Simulation summary

crystal	space group	theory	remark	result
TiAu$_4$	No. 87	EAM (force field)	-	volume of the conventional unit cell (Z = 2) 174.2 Å³; volume per atom 17.42 Å³
KEr$_2$CuS$_4$	No. 63	r²SCAN	-	conventional cell volume (Z = 4) 709.1 Å³
SbAlSe2Te	R3m	PBE+D3(BJ)	-	unit cell volume (hexagonal axes, 15 atoms) 380.1 Å³
Be2Zn3CdSe2Te4	C2	r²SCAN	-	volume of the conventional unit cell 612.3 Å³; number of formula units Z 2
MnP-type WP	Pnma	r²SCAN	-	volume of the unit cell 116.3 Å³; number of atoms in the cell 8; volume per atom 14.54 Å³
Mg$_6$Pt	No. 63	r²SCAN	-	volume of the conventional unit cell (Z = 4) 572.0 Å³
Sc$_2$InN$_3$	No. 71	PET-OMAD-S+D3(BJ) (machine-learned potential)	-	unit-cell volume (Z = 2) 136.0 Å³; volume per atom 11.34 Å³
Sn$_2$CGe	No. 26	r²SCAN	-	volume of the conventional unit cell (8 atoms) 173.9 Å³; volume per atom 21.73 Å³
RuMnS$_4$	No. 65	GGA-PBE	not the ground state	cell volume 206.1 Å³; number of formula units Z 2; volume per atom 17.17 Å³
In3Al2P4Sb	Imm2	HSE06	-	volume of the unit cell 502.1 Å³; number of formula units Z 2
NiCuSn	No. 156	WC	-	conventional cell volume (Z = 2) 97.24 Å³; volume per atom 16.21 Å³
TiMo$_2$Al	No. 225	r²SCAN	-	cell volume 246.4 Å³; number of formula units Z 4; volume per atom 15.40 Å³
HfSnPtSeS5	P1	rVV10	-	conventional cell volume 207.9 Å³; number of formula units Z 1
Cs$_2$TeICl$_5$	No. 107	r²SCAN	-	unit-cell volume 640.1 Å³; number of formula units Z 2
CsK$_2$Br$_3$	No. 164	r²SCAN	-	volume of the conventional unit cell 239.9 Å³; number of formula units Z 1
YGeS	No. 129	r²SCAN	-	unit cell volume 125.5 Å³; number of formula units Z 2
WZr2TiN4	Pmm2	HSE06	-	volume of the conventional unit cell 84.99 Å³; number of formula units Z 1
Ca$_2$Al$_3$InO$_8$	No. 6	HSE06	-	unit-cell volume 157.2 Å³; number of formula units Z 1; volume per atom 11.23 Å³
Pd$_2$Ge	No. 139	MS0	-	unit cell volume (6 atoms) 96.47 Å³; volume per atom 16.08 Å³
Al$_2$NP	No. 156	PET-OMat-S (machine-learned potential)	-	unit-cell volume 60.98 Å³; number of atoms in the cell 4
PbB2O4	Ama2	r²SCAN	-	volume of the conventional unit cell (Z = 4) 278.9 Å³
Cd6SeSTe4	Cm	Stillinger-Weber (force field)	-	unit cell volume (Z = 2) 749.9 Å³
HfZrN$_2$	No. 187	SevenNet-l3i5 (machine-learned potential)	-	volume of the conventional unit cell 47.89 Å³; number of formula units Z 1
LaBiAl$_2$O$_6$	No. 155	MACE-MPA-0 (machine-learned potential)	-	conventional cell volume (hexagonal axes, Z = 3) 336.4 Å³; volume per atom 11.21 Å³
Na2CaV4O12	P4/nbm	GGA-PBE	-	unit cell volume (Z = 2) 559.7 Å³; volume per atom 14.73 Å³
Mg$_2$CdZnTe$_2$Se$_2$	No. 25	GGA-PBEsol	-	volume of the unit cell (8 atoms) 229.9 Å³; volume per atom 28.73 Å³
tantalum monophosphide (TaP)	No. 109	MACE-MPA-0 (machine-learned potential)	-	cell volume V (8 atoms) 124.0 Å³
La$_7$Se$_{10}$	No. 82	r²SCAN	-	cell volume (136 atoms) 3789 Å³; volume per atom 27.86 Å³
YZrNi$_2$P$_2$	No. 194	r²SCAN	-	volume of the unit cell (Z = 2) 189.0 Å³
NbReSi	No. 189	WC	-	unit cell volume (Z = 3) 133.3 Å³
WMoO6	Pmc21	rVV10	-	unit cell volume (16 atoms) 206.0 Å³
YB	No. 11	r2SCAN+D3(BJ)	-	unit-cell volume (Z = 2) 72.60 Å³